Simulation summary

Compound  Symmetry  System  Theory  Remark  Result  expt.
cubic diamond (C)  -  complex formed by substitutional Si and substitutional N  r2SCAN meta-GGA  -  (+/0) donor level above the valence band 2.75 eV; (0/-) acceptor level above the valence band 3.71 eV  -
CaAgScSe3  P21/m, monoclinic  -  r2SCAN shifted to the HSE06 gap  -  calculated onset–gap separation (E_onset − E_gap) 0.77 eV; energy at which direct absorption first reaches 10 per micrometre 2.73 eV; 589 nm absorption coefficient due to k-conserving transitions 1.3 per μm; ideal PCE at 0.5 μm absorber thickness (direct transitions only) 18.1 %  -
YAg3Se3  R-3  -  r2SCAN meta-GGA  -  silver electric field gradient (Vzz) -3.45 ×10²¹ V/m²; Ag quadrupolar asymmetry parameter ηQ 0.52; yttrium electric field gradient (Vzz) 2.32 ×10²¹ V/m²; Y quadrupolar asymmetry parameter ηQ 0.00; selenium electric field gradient (Vzz) 5.91 ×10²¹ V/m²; Se quadrupolar asymmetry parameter ηQ 0.33  -
1T-SiTe2(01-13)  -  -  r2SCAN+rVV10  -  vacuum work function 4.92 eV  -
FeCoNiAl  F-43m, cubic  -  r2SCAN meta-GGA  -  elastic stiffness constant C11 244 GPa; elastic stiffness constant C12 152 GPa; elastic stiffness constant C44 150 GPa  -
FeSbTe  P21/c, monoclinic  -  r2SCAN meta-GGA  -  plasma energy 1.10 eV; rms electron group velocity at EF 2.88 ×10⁵ m/s; bulk resistivity × electron mean free path 130 ×10⁻¹⁶ Ω m²; minimum unscreened plasma frequency 0.96 eV; largest intraband plasma frequency 1.26 eV; ρ × λ (best axis) 112 ×10⁻¹⁶ Ω m²  -
Li2CdGeSe4  Pmn21  -  evGW0  -  calculated energy band gap 3.25 eV  Li2CdGeSe4 (orthorhombic): band gap 2.5 eV
CaAsF5  P21/c, monoclinic  -  r2SCAN shifted to the HSE06 gap  -  energy at which direct absorption first reaches 1 per micrometre 6.79 eV; calculated onset–gap separation (E_onset − E_gap) 0.11 eV; energy at which direct absorption first reaches 10 per micrometre 6.90 eV; 589 nm absorption coefficient due to k-conserving transitions 0.00 per μm; ideal PCE at 0.5 μm absorber thickness (direct transitions only) 0.0 %  -
VCr2  Fd-3m  -  r2SCAN meta-GGA  -  density of states within about 0.4 eV of the Fermi energy 1.154 states/eV per atom  -
PtAu4  I4/m, tetragonal  -  r2SCAN meta-GGA  -  D(EF) with spin-orbit interaction 0.33 per eV per atom  -
CsYFe2Cl8  P-1, triclinic  -  HSE06 hybrid DFT  -  highest Fe on-site moment magnitude within atom-centered spheres 3.46 μ_B  -
TiTa2VCr5  P-3m1, trigonal  compare: elements  DFT (PBEsol)  -  V0 (PBEsol) 13.48 Å^3/atom; formation energy calculated with the PBEsol functional -0.143 eV/atom  -
FeWCl5  C2/c, monoclinic  -  r2SCAN+U+rVV10  -  E_hull 13 meV/atom; theoretical density 4.25 g/cm³  -
wurtzite ZnSe  P63mc  +0.5% uniaxial strain along [11-20]  DFT (PBEsol)  -  min. optical phonon freq. at Γ (imag. as negative) 55.17 1/cm  -
Ca3Li2Al  P4/mmm, tetragonal  -  SCAN  doubtful: it includes the strain energy of another functional's geometry  formation energy from the elements -0.07 eV/atom  -
Mg2HfO4  Fd-3m, cubic  p-type carriers  HSE06 with spin–orbit coupling  -  thermopower at 900 K for a doping level of 1e+18 cm⁻³ 866 μV/K; thermopower at 900 K for a doping level of 1e+19 cm⁻³ 667 μV/K; thermopower at 900 K for a doping level of 1e+20 cm⁻³ 469 μV/K; thermopower at 900 K for a doping level of 1e+21 cm⁻³ 271 μV/K  -
Zr3GeO8  I-42m, tetragonal  neutral O monovacancy  r2SCANh  -  change in total cell magnetization due to one vacancy 0.00 μ_B  -
HfNi4Ir  F-43m  -  r2SCAN meta-GGA  -  D(EF) with spin-orbit interaction 0.53 per eV per atom; atomization energy per atom with SOC 5.53 eV/atom  -
Y2ScIrGa3Sn2  Amm2, orthorhombic  -  vdW-DF  doubtful: it includes the strain energy of another functional's geometry  formation energy from the elements -0.61 eV/atom  -
Mn3GeN  Pm-3m, cubic  -  r2SCAN meta-GGA  -  manganese electric field gradient (Vzz) -8.32 ×10²¹ V/m²; Mn quadrupolar asymmetry parameter ηQ 0.12; magnitude of the Mn quadrupole coupling constant 66.4 MHz; position of the highest-frequency peak in the manganese NQR spectrum 19.9 MHz; germanium electric field gradient (Vzz) 5.36 ×10²¹ V/m²; Ge quadrupolar asymmetry parameter ηQ 0.00  -
Sc6PTe5  C2/m  -  r2SCAN meta-GGA  -  bulk elastic modulus 64 GPa  -
Fe6Co4NiPd  C2/m  -  DFT (PBEsol)  -  formation energy from the elements 0.05 eV/atom  -
Hf2Nb3Ru  P63/mmc, hexagonal  -  r2SCAN meta-GGA  -  mean atomic volume 18.9 Å^3/atom  -
double perovskite Cs2LiLuCl6  -  -  HSE06 hybrid DFT  -  calculated energy band gap 6.76 eV  -